First-principles data

Within r²SCAN+rVV10, C12H12N4NiO4 [Fddd] is found to have a field gradient Vzz (Ni) of -7.60 ×10²¹ V/m², a field gradient's asymmetry (Ni) of 0.06, a quadrupole coupling size (Ni) of 29.8 MHz, a highest NQR line (Ni) of 14.9 MHz, a field gradient Vzz (O) of -10.5 ×10²¹ V/m² and a field gradient's asymmetry (O) of 0.71.
Within r²SCAN with spin–orbit coupling, K4Ac3BiO8 (potassium actinium bismuth oxide) [R-3m] is found to have a valence spin splitting of 0.00 meV, a valence spin splitting coefficient α of 0.00 eV Å, a conduction spin splitting of 0.00 meV and a conduction spin splitting coefficient α of 0.00 eV Å.
Within r²SCAN+rVV10, intermetallic SrBi2 [P2_1/m] is found to have a plasma frequency along a of 2.20 eV, a plasma frequency along b of 2.72 eV, a plasma frequency along c of 1.42 eV and a highest plasma frequency of any direction of 2.72 eV.
Within r²SCAN+rVV10, C14H20N2O3S [P-1] is found to have an energy above hull of 197 meV/atom, a cohesive energy of 4.59 eV/atom and a density of 1.38 g/cm³.
Within r²SCAN+rVV10, CdZn3Se2Te2 [R3m] (remark: doubtful: it includes the strain energy of another functional's geometry) is found to have a formation energy of -0.63 eV per atom.
Within HSE06 hybrid DFT, PbCrTeO6 [C2] is found to have a calculated least direct gap of 1.85 eV and a calculated band gap with spin-orbit coupling of 1.79 eV.
Within r2SCAN meta-GGA, PbWO3(SeO3) [P-1] is found to have an energy above hull of 0.0 meV/atom, a cohesive energy of 5.04 eV/atom, a density of 7.06 g/cm³ and a formation energy with spin-orbit coupling of -1.617 eV/atom.
intermetallic VFe4Ni3 [Immm] was studied in r2SCAN meta-GGA, where its width of hyperbolic range equals 0.00 eV and its mean interband ε2 from 800 to 2500 nm equals 44.
Within r2SCAN meta-GGA, intermetallic Ca2Rh3Bi [R-3m] is found to have a colour CIELAB (L*) of 81, a colour CIELAB (a*) of 2, a colour CIELAB (b*) of 10 and a colour CIELAB (C*) of 10.
Within HSE06 hybrid DFT, V3Au5 [Amm2] is found to have a calculated band gap of 0.00 eV.
An O_i center in Sr2GeO4 [Pna2_1] (under the most favorable growth conditions for the defect) was studied in r²SCAN with HSE06 band edges (remark: further charges may be stable), where its formation energy with Fermi level at valence band top (charge +1) equals 1.07 eV, its formation energy with Fermi level at valence band top (charge 0) equals 2.05 eV, its formation energy with Fermi level at valence band top (charge -1) equals 4.50 eV and its formation energy with Fermi level at valence band top (charge -2) equals 6.92 eV.
Within r²SCAN+rVV10, MgAl2S4 (2L) is found to have a normal stiffness of 43.3 GPa/nm, a shear stiffness of 12.0 GPa/nm and a gap between the layers' outermost nuclei of 3.248 Å.
Within r2SCAN meta-GGA, HfVO4 [Cmmm] is found to have a bulk modulus of 242 GPa.
amorphous As34Ge29S37 was studied in r²SCAN+rVV10 (remark: a learned potential made the glass; this method failed its lab check; its conductivities tend to be low), where its Allen-Feldman thermal conductivity (100 K) equals 0.164 W/(m K), its Allen-Feldman thermal conductivity (150 K) equals 0.180 W/(m K), its Allen-Feldman thermal conductivity (200 K) equals 0.187 W/(m K), its Allen-Feldman thermal conductivity (250 K) equals 0.191 W/(m K), its Allen-Feldman thermal conductivity (400 K) equals 0.196 W/(m K) and its Allen-Feldman thermal conductivity (500 K) equals 0.198 W/(m K).
Within r²SCAN+U, CuOsF6 (copper osmium fluoride) [P-31c] is found to have an other spins edge below the valence band top of 0.62 eV and an other spins edge above the conduction band bottom of 2.29 eV.
Na2O (sodium oxide) [Fm-3m] was studied in PET-OMAD-S (machine-learned potential), where its mean lattice thermal conductivity at 300 K equals 6.604 W/(m K) and its mean lattice thermal conductivity at 300 K with a single isotope of each element equals 6.605 W/(m K).
NbRu3O8 (niobium ruthenium oxide) [C2/m] (at a pressure of 20 GPa) was studied in AM05, where its volume equals 9.9 Å³ per atom.
intermetallic BaMg2(10-11) surface [P6_3/mmc] (top layer a half layer of Mg, then Mg and Ba) was studied in r2SCAN meta-GGA, where its surface energy equals 0.59 J/m².
La4SbTeS2 [Imma] was studied in r²SCAN+rVV10, where its resistivity times mean free path along worst axis equals 38.3 ×10⁻¹⁶ Ω m².
Ti2O3 (titanium oxide) [Ia-3] was studied in r2SCAN meta-GGA, where its net magnetic moment equals 0.40 μB per atom.
A V_Ti^{×} center in C54 TiSi2 (Ti-rich) was studied in r2SCAN meta-GGA, where its unrelaxed formation energy equals 4.29 eV and its change of net moment equals 0.0 μB.
double hexagonal close-packed FeH was studied in r2SCAN meta-GGA, where its absorption of a small sphere in water (400 to 700 nm) equals 16 μm²/μm³ and its absorption of a small sphere in water (700 to 1350 nm) equals 6.6 μm²/μm³.
Within r²SCAN+U, MgMnV(PO4)2F2 [P-1] is found to have a quadrupole coupling size (Mn) of 47.7 MHz, a highest NQR line (Mn) of 14.2 MHz, a field gradient Vzz (V) of -2.87 ×10²¹ V/m², a field gradient's asymmetry (V) of 0.38, a quadrupole coupling size (V) of 3.60 MHz and a highest NQR line (V) of 0.761 MHz.
Rb2MgThTe4 (rubidium magnesium thorium telluride) [P2/m] was studied in r²SCAN+rVV10, where its energy above hull equals 32 meV/atom, its cohesive energy equals 3.80 eV/atom, its density equals 5.26 g/cm³ and its formation energy with spin-orbit coupling equals -1.318 eV/atom.